When PtTeSeS3 (space group P-1) is calculated with B1WC, the calculated energy band gap is 0.85 eV.
When the 119Sn Mössbauer spectrum of ScCu9Sn2 (space group R-3m) is calculated with r2SCAN, the Sn Mössbauer shift δ (w.r.t. CaSnO3 or SnO2) is 1.95 mm/s, the ΔEQ(Sn) is 0.14 mm/s, the electric field gradient Vzz at Sn is -1.69 ×10²¹ V/m² and the EFG asymmetry parameter η at the Sn site is 0.00.
We ran r2SCAN on Th4Sb3N4 (space group Amm2) and found that its mean net atomic charge of Th from Bader analysis is 2.33 e, its mean net atomic charge of Sb from Bader analysis is -0.78 e and its mean net atomic charge of N from Bader analysis is -1.74 e.
When Sc2Sb (001) (space group P4/nmm) is calculated with r2SCAN, the specific surface energy is 0.84 J/m2.
When Zr2WAu (space group P4/mmm) is calculated with rev-vdW-DF2, the calculated energy band gap is 0.00 eV.
We ran r2SCAN on the Ge–Te antisite pair in SrGeTeO6 (space group P312) (charge: 0) and found that its swap energy ΔE_swap for two nearby atoms is 1.28 eV.
When Ag2NiPbO4 (space group P2/m) (on the lattice of Na2NiPbO4) is calculated with PBEsol+DMFT, the long-time d-shell moment in the paramagnet (maximum over sites) is 1.856 μB and the maximum equal-time d-shell moment is 1.899 μB.
When Ge4Si3C (space group Pm) (-2.4% biaxial strain in the (100) plane) is calculated with PBEsol, the lowest optical-branch frequency at the BZ center (negative for an imaginary mode) is 44.81 cm^-1.